Simulation summary

## strontium silver zinc fluoride SrAg₂ZnF₈ (space group P1̄, no. 2)
r2SCAN results
nearest neighbours (Zn–F): 2.00 Å
nearest neighbours (Ag–F): 2.08 Å
nearest neighbours (Sr–F): 2.42 Å